r2SCAN+rVV10 predicts that ordered W0.5Mo0.5S2 [P-6m2] has a mean phonon frequency (W) of 177 cm-1, a mean phonon frequency (Mo) of 247 cm-1 and a mean phonon frequency (S) of 330 cm-1. r²SCAN gives Ca2Ni2Sn [C2/c] a resistivity times mean free path along worst axis of 27.9 ×10⁻¹⁶ Ω m². HSE06 predicts that C10H8N2O4S [P-1] has a calculated least direct gap of 2.95 eV and a calculated band gap with spin-orbit coupling of 2.86 eV. r²SCAN gives ZrNb2Mo [Immm] an elastic constant (C11) of 250 GPa, an elastic constant (C12) of 122 GPa, an elastic constant (C13) of 111 GPa, an elastic constant (C22) of 207 GPa, an elastic constant (C23) of 134 GPa and an elastic constant (C33) of 247 GPa. r²SCAN predicts that SrMoNiP2 [I-4m2] has a unscreened plasma energy of free electrons of 2.79 eV, a least unscreened plasma energy over polarisations of 2.45 eV, a lowest plasmon of 17.07 eV, a sunlight absorbed by an opaque piece of 55 %, a daylight through a 10 nm film of 31 % and a width of hyperbolic range of 0.00 eV. r2SCAN+SOC predicts that conduction-band electrons in ZnPtF6 [R-3] has a Seebeck coefficient at 300 K (doping 1e+18 per cm³) of -722 μV/K, a Seebeck coefficient at 300 K (doping 1e+19 per cm³) of -524 μV/K, a Seebeck coefficient at 300 K (doping 1e+20 per cm³) of -327 μV/K and a Seebeck coefficient at 300 K (doping 1e+21 per cm³) of -143 μV/K. MACE-MPA-0 (machine-learned potential) gives La2Fe3MoC4 [C222] a highest zone-centre vibration of the computed cell of 565.0 cm⁻¹ and an energy of mixing from LaFe2C2 and LaMo2C2 in the I4/mmm structure of 64.77 meV/atom. r²SCAN gives La2MgTiO6 [C2/m] a mean Bader basin volume (La) of 17.6 Å³, a mean Bader basin volume (Mg) of 4.4 Å³, a mean Bader basin volume (Ti) of 6.6 Å³ and a mean Bader basin volume (O) of 12.6 Å³. r²SCAN gives a neutral Cu monovacancy in kesterite Cu2ZnSnS4 (Wyckoff 2c, x = 0, y = 0.5, z = 0.25, copper-rich) a unrelaxed formation energy of 0.78 eV. r2SCAN+rVV10 gives monolayer PtTe2 on NiSi2(110) a unrelaxed work of separation of 0.630 J/m², a spacing of 2.58 Å, a work function of the contact of 4.76 eV and a change of vacuum level on adding the sheet of -0.184 eV. HSE06 predicts that Fr2BiH [I4mm] has a calculated least direct gap of 1.40 eV. a dielectric-dependent hybrid+SOC gives Ba0.5Ca0.5Sn0.75Ti0.25O3/Ba0.5Sr0.5Hf0.5Ge0.5O3 on Ba0.5Ca0.5Sn0.75Ti0.25O3(001) (remark: this method failed a lab check: barrier for electrons) an electron barrier from the first layer into the second of 1.851 eV. r²SCAN gives In6Sn8S19 [P1] a calculated band gap of 0.6 eV. r²SCAN predicts that SrSn(PO4)2 [C2/c] has a percent change of axes for 1 percent of volume (a) of 0.58, a percent change of axes for 1 percent of volume (b) of 0.08 and a percent change of axes for 1 percent of volume (c) of 0.50. HSE06 predicts that Ni4Co3V9B18N18Cl32 [P3m1] has a calculated band gap of 2.3 eV. r²SCAN gives the (11-3) surface of La2MgIrO6 [P21/c] (ending in O over 3 O) a calculated gap at face of 0.29 eV.